Q: What does r²SCAN give for CuMnS2 [Cm, No. 8]?
A: The convex hull distance ΔE_hull is 92 meV per atom, the atomization energy per atom is 3.87 eV atom⁻¹, the DOS(EF) is 0.31 per eV per atom, the Sommerfeld constant without mass enhancement is 2.96 mJ/(mol K²) and the ρ_calc is 4.00 g/cm^3.

Task: estimate the r²SCAN result for MnV3Se6 [R3, No. 146].
Answer: convex hull distance ΔE_hull 46 meV per atom, atomization energy per atom 4.15 eV atom⁻¹, DOS(EF) 0.17 per eV per atom, Sommerfeld constant without mass enhancement 3.9 mJ/(mol K²) and ρ_calc 5.55 g/cm^3

Task: estimate the r²SCAN result for Ca4Au3Ga [Pmm2, No. 25].
Answer: convex hull distance ΔE_hull 25 meV per atom, atomization energy per atom 3.43 eV atom⁻¹, DOS(EF) 0.64 per eV per atom, Sommerfeld constant without mass enhancement 12.00 mJ/(mol K²), ρ_calc 6.72 g/cm^3 and ΔEf with SOC -0.758 eV atom⁻¹

Task: estimate the r²SCAN result for PdZn2In [P63/mmc, No. 194].
Answer: convex hull distance ΔE_hull 131 meV per atom, atomization energy per atom 2.61 eV atom⁻¹, DOS(EF) 0.24 per eV per atom, Sommerfeld constant without mass enhancement 2.28 mJ/(mol K²) and ρ_calc 8.47 g/cm^3

Task: estimate the r²SCAN result for HfNbCAs [P63mc, No. 186].
Answer: convex hull distance ΔE_hull 0.0 meV per atom, atomization energy per atom 6.77 eV atom⁻¹, DOS(EF) 0.16 per eV per atom, Sommerfeld constant without mass enhancement 1.52 mJ/(mol K²), ρ_calc 9.92 g/cm^3 and ΔEf with SOC -0.953 eV atom⁻¹

Q: What does r²SCAN give for BaCa2Ga2Al2 [R-3m]?
A: The convex hull distance ΔE_hull is 66 meV per atom, the atomization energy per atom is 3.11 eV atom⁻¹, the DOS(EF) is 0.47 per eV per atom, the Sommerfeld constant without mass enhancement is 7.77 mJ/(mol K²) and the ρ_calc is 3.58 g/cm^3.

Task: estimate the r²SCAN result for HfNbNiGe2 [C2/m, No. 12].
Answer: convex hull distance ΔE_hull 61 meV per atom, atomization energy per atom 5.65 eV atom⁻¹, DOS(EF) 0.46 per eV per atom, Sommerfeld constant without mass enhancement 5.40 mJ/(mol K²), ρ_calc 10.06 g/cm^3 and ΔEf with SOC -0.606 eV atom⁻¹

Q: What does r²SCAN give for Ta6CrAl [Pm-3, No. 200]?
A: The convex hull distance ΔE_hull is 56 meV per atom, the atomization energy per atom is 6.92 eV atom⁻¹, the DOS(EF) is 0.70 per eV per atom, the Sommerfeld constant without mass enhancement is 13.20 mJ/(mol K²), the ρ_calc is 14.08 g/cm^3 and the ΔEf with SOC is -0.066 eV atom⁻¹.

Task: estimate the r2SCAN+rVV10 result for K2N3 [Fdd2, No. 43].
Answer: convex hull distance ΔE_hull 115 meV per atom, atomization energy per atom 3.37 eV atom⁻¹, DOS(EF) 0.19 per eV per atom, Sommerfeld constant without mass enhancement 2.20 mJ/(mol K²) and ρ_calc 1.20 g/cm^3

Q: What does r²SCAN give for YSc4Rh5 [P4/mmm, No. 123]?
A: The convex hull distance ΔE_hull is 17 meV per atom, the atomization energy per atom is 5.76 eV atom⁻¹, the DOS(EF) is 0.33 per eV per atom, the Sommerfeld constant without mass enhancement is 7.8 mJ/(mol K²) and the ρ_calc is 7.56 g/cm^3.

Task: estimate the r²SCAN result for Mg9ZnGa2 [P4/mmm].
Answer: convex hull distance ΔE_hull 50 meV per atom, atomization energy per atom 1.93 eV atom⁻¹, DOS(EF) 0.36 per eV per atom, Sommerfeld constant without mass enhancement 10.3 mJ/(mol K²) and ρ_calc 2.94 g/cm^3

Task: estimate the r²SCAN result for La2NiIr3P4 [P-4m2].
Answer: convex hull distance ΔE_hull 41 meV per atom, atomization energy per atom 5.84 eV atom⁻¹, DOS(EF) 0.48 per eV per atom, Sommerfeld constant without mass enhancement 11.2 mJ/(mol K²), ρ_calc 10.2 g/cm^3 and ΔEf with SOC -1.092 eV atom⁻¹

Q: What does r²SCAN give for V6Fe5Co [Immm]?
A: The convex hull distance ΔE_hull is 84 meV per atom, the atomization energy per atom is 4.72 eV atom⁻¹, the DOS(EF) is 0.91 per eV per atom, the Sommerfeld constant without mass enhancement is 25.7 mJ/(mol K²) and the ρ_calc is 7.16 g/cm^3.

Task: estimate the r²SCAN result for Ta2Co3P [P63/mmc].
Answer: convex hull distance ΔE_hull 56 meV per atom, atomization energy per atom 5.99 eV atom⁻¹, DOS(EF) 0.71 per eV per atom, Sommerfeld constant without mass enhancement 10.02 mJ/(mol K²), ρ_calc 12.88 g/cm^3 and ΔEf with SOC -0.415 eV atom⁻¹

Q: What does r2SCAN+U give for Mn6O11F [Amm2]?
A: The convex hull distance ΔE_hull is 26 meV per atom, the DOS(EF) is 0.14 per eV per atom, the Sommerfeld constant without mass enhancement is 5.8 mJ/(mol K²) and the ρ_calc is 5.08 g/cm^3.

Task: estimate the r2SCAN+rVV10 result for Ba2AuSb [P4/mmm, No. 123].
Answer: convex hull distance ΔE_hull 111 meV per atom, atomization energy per atom 3.77 eV atom⁻¹, DOS(EF) 0.31 per eV per atom, Sommerfeld constant without mass enhancement 2.88 mJ/(mol K²), ρ_calc 7.13 g/cm^3 and ΔEf with SOC -0.989 eV atom⁻¹

Task: estimate the r²SCAN result for MnPdCu6 [P-6m2, No. 187].
Answer: convex hull distance ΔE_hull 97 meV per atom, atomization energy per atom 3.88 eV atom⁻¹, DOS(EF) 0.36 per eV per atom, Sommerfeld constant without mass enhancement 6.80 mJ/(mol K²) and ρ_calc 9.10 g/cm^3

Task: estimate the r²SCAN result for Ba3In2 [C2/c, No. 15].
Answer: convex hull distance ΔE_hull 0.0 meV per atom, atomization energy per atom 2.69 eV atom⁻¹, DOS(EF) 0.68 per eV per atom, Sommerfeld constant without mass enhancement 8.00 mJ/(mol K²) and ρ_calc 5.06 g/cm^3

Task: estimate the r²SCAN result for MnRh6Pt [P4/mmm, No. 123].
Answer: convex hull distance ΔE_hull 76 meV per atom, atomization energy per atom 5.31 eV atom⁻¹, DOS(EF) 1.26 per eV per atom, Sommerfeld constant without mass enhancement 23.84 mJ/(mol K²), ρ_calc 12.93 g/cm^3 and ΔEf with SOC -0.118 eV atom⁻¹

Task: estimate the r²SCAN result for Sr2NiCu3As4 [P-4m2, No. 115].
Answer: convex hull distance ΔE_hull 50 meV per atom, atomization energy per atom 3.74 eV atom⁻¹, DOS(EF) 0.47 per eV per atom, Sommerfeld constant without mass enhancement 11.0 mJ/(mol K²) and ρ_calc 6.58 g/cm^3

Q: What does r²SCAN give for TiVGeC [P-3m1, No. 164]?
A: The convex hull distance ΔE_hull is 3 meV per atom, the atomization energy per atom is 5.93 eV atom⁻¹, the DOS(EF) is 0.36 per eV per atom, the Sommerfeld constant without mass enhancement is 3.36 mJ/(mol K²) and the ρ_calc is 6.10 g/cm^3.

Task: estimate the r²SCAN result for AuGeSi [Pmm2, No. 25].
Answer: convex hull distance ΔE_hull 84 meV per atom, atomization energy per atom 3.91 eV atom⁻¹, DOS(EF) 0.17 per eV per atom, Sommerfeld constant without mass enhancement 1.17 mJ/(mol K²), ρ_calc 7.28 g/cm^3 and ΔEf with SOC 0.076 eV atom⁻¹

Q: What does r2SCAN+U+rVV10 give for KSr3Cu4Cl12 [R32, No. 155]?
A: The convex hull distance ΔE_hull is 131 meV per atom, the DOS(EF) is 0.65 per eV per atom, the Sommerfeld constant without mass enhancement is 30.8 mJ/(mol K²) and the ρ_calc is 2.68 g/cm^3.

Task: estimate the r²SCAN result for Co2RuGa4 [I4/mmm, No. 139].
Answer: convex hull distance ΔE_hull 84 meV per atom, atomization energy per atom 4.08 eV atom⁻¹, DOS(EF) 0.25 per eV per atom, Sommerfeld constant without mass enhancement 4.13 mJ/(mol K²) and ρ_calc 8.63 g/cm^3

Q: What does r²SCAN give for Fe2Rh5Ga [Pbam, No. 55]?
A: The convex hull distance ΔE_hull is 49 meV per atom, the atomization energy per atom is 5.21 eV atom⁻¹, the DOS(EF) is 0.56 per eV per atom, the Sommerfeld constant without mass enhancement is 10.56 mJ/(mol K²) and the ρ_calc is 10.65 g/cm^3.

Q: What does r²SCAN give for Ta7Nb5 [Cmmm, No. 65]?
A: The convex hull distance ΔE_hull is 5 meV per atom, the atomization energy per atom is 7.32 eV atom⁻¹, the DOS(EF) is 1.33 per eV per atom, the Sommerfeld constant without mass enhancement is 37.7 mJ/(mol K²), the ρ_calc is 13.29 g/cm^3 and the ΔEf with SOC is -0.005 eV atom⁻¹.

Task: estimate the r²SCAN result for Sc4GaSe2S [P2/m, No. 10].
Answer: convex hull distance ΔE_hull 50 meV per atom, atomization energy per atom 4.98 eV atom⁻¹, DOS(EF) 0.41 per eV per atom, Sommerfeld constant without mass enhancement 7.68 mJ/(mol K²) and ρ_calc 4.57 g/cm^3

Task: estimate the r²SCAN result for CrFeZn2 [P4mm, No. 99].
Answer: convex hull distance ΔE_hull 152 meV per atom, atomization energy per atom 2.71 eV atom⁻¹, DOS(EF) 0.38 per eV per atom, Sommerfeld constant without mass enhancement 3.60 mJ/(mol K²) and ρ_calc 7.41 g/cm^3

Task: estimate the r²SCAN result for Mg4Pt5Ga [P4/mmm, No. 123].
Answer: convex hull distance ΔE_hull 30 meV per atom, atomization energy per atom 4.66 eV atom⁻¹, DOS(EF) 0.27 per eV per atom, Sommerfeld constant without mass enhancement 6.4 mJ/(mol K²), ρ_calc 12.36 g/cm^3 and ΔEf with SOC -0.816 eV atom⁻¹

Q: What does r²SCAN give for Ni4Sb3As [P-6m2, No. 187]?
A: The convex hull distance ΔE_hull is 29 meV per atom, the atomization energy per atom is 3.88 eV atom⁻¹, the DOS(EF) is 0.47 per eV per atom, the Sommerfeld constant without mass enhancement is 8.80 mJ/(mol K²), the ρ_calc is 8.53 g/cm^3 and the ΔEf with SOC is -0.234 eV atom⁻¹.

Task: estimate the r²SCAN result for Nb2VGa2 [P4/mbm, No. 127].
Answer: convex hull distance ΔE_hull 51 meV per atom, atomization energy per atom 4.99 eV atom⁻¹, DOS(EF) 0.44 per eV per atom, Sommerfeld constant without mass enhancement 5.20 mJ/(mol K²) and ρ_calc 7.82 g/cm^3

Q: What does r²SCAN give for NbNiIr2 [P4/mmm, No. 123]?
A: The convex hull distance ΔE_hull is 51 meV per atom, the atomization energy per atom is 6.84 eV atom⁻¹, the DOS(EF) is 0.37 per eV per atom, the Sommerfeld constant without mass enhancement is 3.48 mJ/(mol K²), the ρ_calc is 15.82 g/cm^3 and the ΔEf with SOC is -0.507 eV atom⁻¹.